DFT results

At the PET-OMat-S (machine-learned potential) level, zinc-blende HgSe shows a unit-cell volume of 246.6 Å³ and a number of formula units Z of 4. At the r²SCAN level, Sr2CaMoO6 [Fm-3m] shows a unit-cell volume of 564.6 Å³ and a number of atoms in the cell of 40. At the SevenNet-l3i5 (machine-learned potential) level, Cu₃Ni [Pm3̄m] shows a unit-cell volume of 46.29 Å³ and a number of atoms in the cell of 4. According to r²SCAN, KO₃V [C2/m] has a unit-cell volume of 630.4 Å³ and a number of formula units Z of 8.